Bi1 F1 Te1 (P6$_3$mc) by r2SCAN+D3(BJ) -> unit cell volume 161.4 Å³, number of formula units Z 2, volume per atom 26.90 Å³
Mo1 Ru4 Ti3 (Pmmm) by r2SCAN+SOC -> cell volume 116.0 Å³, number of formula units Z 1, volume per atom 14.50 Å³
Al5 Fe4 Pd1 (P4/mmm) by MACE-MPA-0 (machine-learned potential) -> unit cell volume (Z = 1) 121.9 Å³
magnesium tetraphosphide (MgP$_4$) (P4$_1$2$_1$2) by r2SCAN -> volume of the conventional unit cell (20 atoms) 394.2 Å³
vacancy-ordered double perovskite rubidium hexachlorostannate by LDA -> unit cell volume 934.4 Å³, number of atoms in the cell 36
Mg5PdZn2 (I4/mcm) by r2SCAN -> unit cell volume (32 atoms) 595.2 Å³
Cs2AuCuSe2 (C2/m) by LDA -> conventional cell volume 417.4 Å³, number of formula units Z 2
Ge2 Pd2 Pt1 Ru1 (P$\bar{4}$m2) by PBEsol -> cell volume (6 atoms) 92.27 Å³, volume per atom 15.38 Å³
Cr2 Mg1 O6 (C2/m) by r2SCAN+U -> volume of the conventional unit cell 224.3 Å³, number of formula units Z 2
zinc-blende GaP (F-43m) by r2SCAN -> unit-cell volume 164.5 Å³, number of formula units Z 4
B1 Cu2 K1 N2 (I4/mmm) by LDA -> conventional cell volume (Z = 2) 134.2 Å³
As1 B4 P1 Sb2 (P3m1) by PET-MAD-S 1.6 (machine-learned potential) -> unit cell volume 122.9 Å³, number of atoms in the cell 8